Computed values

Q: What does MACE-MPA-0 (machine-learned potential) give for rhombohedral In2Al5P5N2 in R3m?
A: The elastic constant C44 is 27.48 GPa, the Poisson's ratio (Hill average) is 0.404 and the Vickers hardness (empirical estimate) is 2.674 GPa.